First-principles data

formula; space group; system; functional; remark; calculated direct gap E_g,dir [eV]; experimental value
AlAsSSi; P3m1; -; PBEsol+D3; -; 1.747; -
LaNbSe4; C2/c; -; M06; doubtful; 1.276; -
Hf2S3Se; Pm; -; N12; -; 1.018; -
BiSbO4; Cmmm; -; HSE12s; -; 3.217; -
ordered Na0.5Li0.5VSe1.5S0.5; C2/m; biaxially strained by -1.5% in the (001) plane; GW (G0W0 from HSE06); -; 1.163; -
tetragonal hafnium(IV) oxide; -; (100) facet, thickness t = 8.9 Å; optB88-vdW; doubtful: the cell's symmetry or starting geometry may have kept it from a lower structure; 3.427; bulk HfO2 (phase not stated): smallest direct gap = 5.9 eV
pyrite platinum dinitride; -; biaxially strained by -1.6% in the (001) plane; r2SCAN+D3(BJ)+SOC; -; 2.091; -
AgAl2C2Cl8CuO2; P1; +1.5% axial strain along [010] at fixed cross-section; HSE06+D3(BJ); -; 5.474; -